## Pb₂Sn₂HgS₅ in No. 8, Cm atomic arrangement with 62% mixed pairs
GGA-PBEsol results
relative energy taking the Cm atomic ordering with 14% unlike-species pairs as zero: 0.008 meV per atom